Simulation summary

compound; symmetry; case; theory; remark; result; measured
Ca3AlAs3; Pnma; -; HSE06 + SOC; -; "thermoelectric power of the undoped crystal parallel to the a axis at 600 K -367 μV K⁻¹; thermoelectric power of the undoped crystal parallel to the a axis at 900 K -338 μV K⁻¹; intrinsic Seebeck coefficient along the b axis at 600 K -750 μV K⁻¹; intrinsic Seebeck coefficient along the b axis at 900 K -578 μV K⁻¹; c-axis Seebeck coefficient αc (undoped, T = 600 K) 370 μV K⁻¹; c-axis Seebeck coefficient αc (undoped, T = 900 K) 106 μV K⁻¹"; -
RbNaLiH3; Imm2; -; r2SCAN meta-GGA; -; static dielectric constant κ 31.0; -
AuNi4Mg; F-43m; -; r2SCAN meta-GGA; -; V/N 12.7 Å3/atom; -
CuAgF3; P21/c; -; r2SCAN+U; -; computed direct band gap 1.87 eV; -
HfS2(0001) [P-3m1] covered by PtS(100) [P42/mmc]; -; -; r2SCAN+rVV10; -; "W_sep 0.87 J/m^2; shortest interfacial contact distance 2.41 Å; dipole-induced potential shift at the interface -0.09 eV"; -
Ga4Sb3As; I-42m; electrons; r2SCAN + SOC; The undoped crystal's own electrons and holes change the coefficient by 10 μV/K or more up to 10¹⁸ per cm³ at 600 K and up to 10¹⁹ at 900 K, and the second set's often at heavier doping and lower temperature too. Those values hang on the gap, and on giving electrons and holes the same relaxation time. r2SCAN usually makes a gap too narrow. HSE06 gives these bands a gap of 0.73 eV; "largest ratio of power factor to scattering time at 300 K 5.5 ×10¹⁰ W/(m K² s); largest ratio of power factor to scattering time at 600 K 23 ×10¹⁰ W/(m K² s); largest ratio of power factor to scattering time at 900 K 50 ×10¹⁰ W/(m K² s)"; -
Au2CuTe4; C2/m; -; r2SCAN meta-GGA; -; "λ at the reflectance dip 460 nm; reflectance at the local minimum of the reflection spectrum 52 %"; -
TaCaNO2; P4mm; -; r2SCAN meta-GGA; -; electron band mass 0.62 m_0; -
tetragonal MoO2; -; -; PBEsol+SOC; doubtful: the cells may differ in a second way, such as a distortion that only some of them made, so their differences needn't come from the stated change; magnetic moment 0.64 μ_B/atom; -
BiBr3; C2/m; -; r2SCAN+rVV10; -; "G 6.2 GPa; Young's modulus 15.7 GPa; Poisson's ratio ν 0.28; ρ 5.28 g/cm3; inverse volume compressibility 11.6 GPa; universal anisotropy index A^U 0.20"; BiBr3 (P21/c): density = 5720 kg/m³, or 5.72 g/cm³ (298 K)
Al7MgCaSr; P-4m2; -; r2SCAN meta-GGA; -; "unit-cell parameter a 4.397 Å; unit cell dimension c 22.93 Å; ρ 2.553 g/cm3; average nearest-neighbor distance 2.785 Å; minimum first-shell distance around Ca 3.345 Å; maximum distance from Ca to its first-shell neighbors 3.661 Å"; -
NaGeAsO5; C2/c; -; r2SCAN meta-GGA; -; "distance to the convex hull 58 meV per atom; cohesion energy 4.41 eV per atom; ρ 4.80 g/cm3"; -
Ag9Zn2In; P4/mmm; -; r2SCAN meta-GGA; -; "PDOS(EF) of silver 4d orbitals per eV per atom of Ag 0.044; PDOS(EF) of zinc 3d orbitals per eV per atom of Zn 0.004; PDOS(EF) of indium 5s orbitals per eV per atom of In 0.088; PDOS(EF) of indium 5p orbitals per eV per atom of In 0.60"; -
Pna21 BeSiN2(120) on P63/mmc BaAgP(10-12); -; -; r2SCAN+rVV10; -; "W_sep 1.83 J/m^2; shortest interfacial contact distance 2.28 Å; dipole-induced potential shift at the interface 1.65 eV"; -
4H-SnS2; P63mc; vacant S site, position 2a, x/a = 0, y/b = 0, z/c = 0.12; r2SCAN+rVV10 with HSE06 band edges; further charges may be stable; "no. of unpaired e⁻ (charge +2) 0.00; no. of unpaired e⁻ (charge +1) 1; no. of unpaired e⁻ (charge 0) 0.00"; -
amorphous Si33.33O66.67; -; holes trapped by the film itself, avg. over sites; r2SCAN meta-GGA; "the same calculation in HSE06 failed its lab check; a learned potential made the glass; only 1 of 6 sites gave a value"; (+/0) donor level above the valence band -0.34 eV; -
AsN2F5; Immm; -; rev-vdW-DF2; doubtful: two programs disagree under rev-vdW-DF2; computed bandgap energy 3.71 eV; -
Mg3MoO6; R-3; -; HSE06 hybrid DFT; -; "computed direct band gap 3.94 eV; bandgap calculated with spin–orbit coupling (SOC) 3.81 eV"; -
Sr6N2Te3; I4/mmm; -; r2SCAN + SOC; The undoped crystal's own electrons and holes change the coefficient by 10 μV/K or more up to 10¹⁸ per cm³ at 900 K, and the second set's often at heavier doping and lower temperature too. Those values hang on the gap, and on giving electrons and holes the same relaxation time. r2SCAN usually makes a gap too narrow. HSE06 gives these bands a gap of 1.59 eV; "thermoelectric power of the undoped crystal parallel to the a axis at 600 K -333 μV K⁻¹; thermoelectric power of the undoped crystal parallel to the a axis at 900 K -288 μV K⁻¹"; -
Fr2KZrOF5; I4mm; -; r2SCAN meta-GGA; -; "distance to the convex hull 0.0 meV per atom; ρ 5.53 g/cm3; ΔEf with SOC -3.354 eV per atom"; -
BiCuOS; P4/nmm; electrons; r2SCAN + SOC; The undoped crystal's own electrons and holes change the coefficient by 10 μV/K or more up to 10¹⁹ per cm³ at 600 K and up to 10¹⁹ at 900 K, and the second set's often at heavier doping and lower temperature too. Those values hang on the gap, and on giving electrons and holes the same relaxation time. r2SCAN usually makes a gap too narrow. HSE06 gives these bands a gap of 0.97 eV; "maximum power factor per unit relaxation time (PF/τ) for Seebeck magnitudes ≥ 100 μV/K at 300 K 2.0 ×10¹⁰ W/(m K² s); maximum power factor per unit relaxation time (PF/τ) for Seebeck magnitudes ≥ 100 μV/K at 600 K 14 ×10¹⁰ W/(m K² s)"; -
amorphous 85Ta2O5–15La2O3 (mol%); -; -; r2SCAN meta-GGA; a learned potential made the glass; static relative permittivity 19.086; -
Au3YSi2; C2/m; -; r2SCAN meta-GGA; -; ρλ product along the least favorable axis 29.6 ×10⁻¹⁶ Ω m²; -
CaMg2Ti2O7; Cmc21; -; r2SCAN meta-GGA; -; "distance to the convex hull 51 meV per atom; cohesion energy 6.13 eV per atom; ρ 3.86 g/cm3"; -
KLaFeC6N6; P-31c; -; r2SCAN meta-GGA; -; "single-axis rms displacement u_rms (K, 0 K) 0.070 Å; single-axis rms displacement u_rms (La, 0 K) 0.043 Å; single-axis rms displacement u_rms (Fe, 0 K) 0.044 Å; single-axis rms displacement u_rms (C, 0 K) 0.066 Å; single-axis rms displacement u_rms (N, 0 K) 0.080 Å"; -
4H-Ag; P63/mmc; -; r2SCAN meta-GGA; -; bulk modulus K 103 GPa; Ag (Fm-3m): bulk modulus = 101 GPa
Cu4AgNa3O8; Pmm2; -; r2SCAN+U; -; enthalpy of formation -0.95 eV per atom; -
CrIn3F6; Fm-3m; -; r2SCAN+U; -; ρ 4.82 g/cm3; -
TlAgInCl6; C2; -; r2SCAN+rVV10 shifted to the HSE06 gap; -; "refractive index at 589 nm for light polarized at 29° to a 1.44; refractive index (589 nm, 25° from c) 1.74; refractive index nb at 589 nm 1.85"; -
CuCm4O7; C2/m; -; r2SCAN shifted to the HSE06 gap; -; "n(0) 2.25; ε∞ 5.07; real refractive index (589 nm) 2.36; Δn (long-wavelength limit) 0.319; Δn at 589 nm 0.474; Abbe coefficient 12"; -
BiSr3O6; P21/c; -; r2SCAN meta-GGA; -; "Pugh ratio (K/G) 2.69; longitudinal sound velocity 4.88 km s⁻¹; transverse speed of sound 2.43 km s⁻¹; Debye-averaged speed of sound 2.73 km s⁻¹; θD 322 K; minimum lattice contribution to the thermal conductivity 0.85 W/mK"; -
Pd8Hf; I4/mmm; -; r2SCAN meta-GGA; -; "PDOS(EF) of hafnium 5d orbitals per eV per atom of Hf 0.25; PDOS(EF) of palladium 4d orbitals per eV per atom of Pd 0.79"; -